Calculated properties

At the r2SCAN meta-GGA level, AgYbO2 (R-3m) shows an incompressibility of 119 GPa. At the DFT (PBEsol) level, ordered Mg0.25Zn0.75Se (Pm) shows an electron effective mass m* of 0.11 m0. According to r2SCAN+rVV10, Y2ScZrSb4 (P2/m) has an Y 4d electron count per atom (filled states) of 2.1, a Sc 3d electron count per atom (filled states) of 1.8, an EF-referenced center of mass of the occupied Sc 3d partial DOS of -2.50 eV, a Zr 4d electron count per atom (filled states) of 3.0, an EF-referenced center of mass of the occupied Zr 4d partial DOS of -2.80 eV and a Sb 5s electron count per atom (filled states) of 1.5. According to r2SCAN+U, Fe4OF6 (P42/nmc) has an electron mass m* in the basal (ab) plane of 0.51 m0 and a c-axis electron effective mass of 0.48 m0. At the r2SCAN+rVV10 with HSE06 band edges level, LaSeF(0001) [P63/mmc] grown on Cu2CdSiS4(010) [Pmn21] shows a band offset VBM(LaSeF) − VBM(Cu2CdSiS4) of -1.11 eV and a band offset CBM(LaSeF) − CBM(Cu2CdSiS4) of -1.02 eV. According to HSE06 hybrid DFT, the point defect F_O in K2NiF4-type strontium orthostannate (I4/mmm) (4e (0, 0, 0.16)) has a (-/+) defect level above the top of the valence band of 3.91 eV and a (-/+) defect level below the bottom of the conduction band of 0.60 eV. At the r2SCAN meta-GGA level, layered perovskite Ta2SrLi2O7 (I4/mmm) (remark: has imaginary modes) shows a most negative phonon frequency of -91 1/cm, a highest lattice vibrational frequency of 936 1/cm and a zone-center wavenumber νLO of the highest longitudinal mode of 839 1/cm. According to HSE06 hybrid DFT, AlGaO3 (Pna21) has a formation enthalpy of -2.53 eV/atom.